DFT results

Calculations on Cd11VC12N24 (C2/m, no. 12) with B3LYP yield a volume of the unit cell of 1302 Å³ and a number of formula units Z of 2.
Calculations on In3KS4 (Cm, no. 8) with r2SCAN+rVV10 yield a volume of the unit cell of 444.6 Å³ and a number of atoms in the cell of 16.
Calculations on MgSe2 (R-3m, no. 166) with r2SCAN meta-GGA yield a volume of the unit cell (hexagonal axes) of 222.3 Å³, a number of atoms in the cell of 9 and a volume per atom of 24.71 Å³.
With PET-MAD-S 1.6 (machine-learned potential), we obtain for VTa3S10 (P-4, no. 81) a volume of the unit cell of 321.8 Å³ and a number of atoms in the cell of 14.
Calculations on L12 ScPt3 (Pm-3m) with DFT-LDA yield a volume of the unit cell of 60.27 Å³ and a number of atoms in the cell of 4.
With PET-MAD-S 1.6 (machine-learned potential), we obtain for ordered CdS0.4Te0.6 (Imm2, no. 44) a volume of the unit cell (20 atoms) of 617.4 Å³.
With optB86b-vdW, we obtain for copper (Fm-3m, no. 225) a volume of the unit cell of 46.71 Å³ and a number of atoms in the cell of 4.
With GFN1-xTB (tight binding), we obtain for In4PN3 (P-43m) a volume of the unit cell (Z = 1) of 157.1 Å³.
Calculations on NaNbSe3 (R3c) with DFT (PBEsol) yield a volume of the unit cell (hexagonal axes) of 720.7 Å³ and a number of formula units Z of 6.
With DFT (PBE), we obtain for Sn2Mn5ScC2 (I4/mmm, no. 139) a volume of the unit cell (20 atoms) of 279.8 Å³.
With r2SCAN+rVV10, we obtain for Ag2KSbS4 (I222, no. 23) a volume of the unit cell (Z = 2) of 394.2 Å³.
Calculations on Sn2HfMg2Se8 (P43, no. 78) with r2SCAN+rVV10 yield a volume of the unit cell (52 atoms) of 1371 Å³.
Calculations on niobium(III) oxide (C2/c, no. 15) with r2SCAN+D4 yield a volume of the unit cell of 230.4 Å³ and a number of atoms in the cell of 20.
With DFT (PBEsol), we obtain for Ni4GeSn (P-6m2, no. 187) a volume of the unit cell of 74.93 Å³, a number of formula units Z of 1 and a volume per atom of 12.49 Å³.
Calculations on IrFe4W (F-43m, no. 216) with r2SCAN meta-GGA yield a volume of the unit cell (24 atoms) of 298.8 Å³ and a volume per atom of 12.45 Å³.
With DFT (PBEsol), we obtain for Sc2S3 (Fddd) a volume of the unit cell of 1640 Å³, a number of formula units Z of 16 and a volume per atom of 20.50 Å³.
Calculations on CePd2In (P63/mmc) with r2SCAN meta-GGA yield a volume of the unit cell of 172.0 Å³ and a number of formula units Z of 2.
With MACE-MPA-0 (machine-learned potential), we obtain for GaInBi2O6 (P-6m2, no. 187) a volume of the unit cell of 147.3 Å³ and a number of atoms in the cell of 10.
With r2SCAN+rVV10, we obtain for HgB2S4 (Ama2, no. 40) a volume of the unit cell (Z = 4) of 468.2 Å³ and a volume per atom of 16.72 Å³.
With DFT (PBEsol), we obtain for Pd7Nb3Te2 (Immm, no. 71) a volume of the unit cell (Z = 2) of 442.6 Å³.
Calculations on TiSn2O4 (P42/mbc) with r2SCAN meta-GGA yield a volume of the unit cell of 431.5 Å³ and a number of atoms in the cell of 28.
Calculations on SnAuAgO2 (C2/c, no. 15) with r2SCAN meta-GGA yield a volume of the unit cell of 338.5 Å³, a number of formula units Z of 4 and a volume per atom of 16.93 Å³.
Calculations on Y3PTe2 (P-3m1) with DFT (PBEsol) yield a volume of the unit cell of 155.9 Å³, a number of atoms in the cell of 6 and a volume per atom of 25.98 Å³.
Calculations on Zn4AuBa5 (P4/mmm, no. 123) with GAM yield a volume of the unit cell of 372.4 Å³, a number of formula units Z of 1 and a volume per atom of 37.24 Å³.
With GFN1-xTB (tight binding), we obtain for TiGa4O8 (C2/m, no. 12) (remark: doubtful: it relaxed to a cell whose proportions differ from the given one's by over 8%) a volume of the unit cell of 300.0 Å³ and a number of formula units Z of 2.
With r2SCAN+D3(BJ)+SOC, we obtain for Ti2Zr3N5 (Immm, no. 71) a volume of the unit cell of 219.2 Å³, a number of formula units Z of 2 and a volume per atom of 10.96 Å³.
Calculations on GaInSb2 (P3m1, no. 156) with PBEsol+D3(BJ) yield a volume of the unit cell of 121.5 Å³ and a number of formula units Z of 1.
With PET-OMat-S (machine-learned potential), we obtain for PtV3B4 (Pmmm, no. 47) a volume of the unit cell of 75.94 Å³ and a number of atoms in the cell of 8.
Calculations on AlCuRu (P-3m1, no. 164) with SevenNet-0 (machine-learned potential) yield a volume of the unit cell of 78.32 Å³ and a number of atoms in the cell of 6.
Calculations on SnHgLi2 (F-43m, no. 216) with PET-OMAD-S (machine-learned potential) yield a volume of the unit cell (Z = 4) of 303.3 Å³.
Calculations on MnAg2GeTe4 (I-42m, no. 121) with PET-OMat-S (machine-learned potential) (remark: not the ground state) yield a volume of the unit cell of 426.1 Å³ and a number of atoms in the cell of 16.
Calculations on Au5PS4Cl2 (Cm, no. 8) with MACE-MPA-0 (machine-learned potential) yield a volume of the unit cell of 585.9 Å³ and a number of formula units Z of 2.